DFT results

Crystal; Space group; System; Theory; Result
C13H14O2S2; #2; -; r²SCAN+rVV10; "electron mass 6° off the a-axis 2.1 mₑ; m_e* at 21° from b 19 mₑ; electron m* at 17° relative to the a–b plane normal 24 mₑ"
PaMn2; #194; -; r2SCAN; "G-modulus 64 GPa; Young's modulus of elasticity 149 GPa"
CaMn3Ge2; #194; -; r2SCAN; "electric field gradient V_zz at Ca -0.83 ×10²¹ V/m²; η_Q(Ca) 0.00; magnitude of the Ca quadrupole coupling constant 0.820 MHz; frequency of the uppermost Ca NQR line 0.176 MHz; electric field gradient V_zz at Ge 5.18 ×10²¹ V/m²; η_Q(Ge) 0.00"
MnGeF4; #15; -; HSE06+BSE; "E_B of the lowest-lying direct exciton 1.106 eV; photon energy of the first optically allowed exciton resonance 3.598 eV; refractive index at 589 nm including excitonic effects 1.761"
La4BiSbO10; #2; no spin; r²SCAN+rVV10; "crystal density 7.41 g/cm^3; atomization energy per atom 6.15 eV/atom"
Zr3GeO8; #121; +2% biaxial strain in the (110) plane; HSE06+BSE; "E_B of the lowest-lying direct exciton 0.612 eV; photon energy of the first optically allowed exciton resonance 5.392 eV; refractive index at 589 nm including excitonic effects 2.238"
MgTa2O6; Pbcn; Al on Mg's site; HSE06; "(+/0) level relative to the valence band maximum 5.11 eV; (+/0) level's depth below the conduction band minimum 0.64 eV"
Hf2NiRuSb2; #122; -; r2SCAN; effective longitudinal optical phonon frequency 31 meV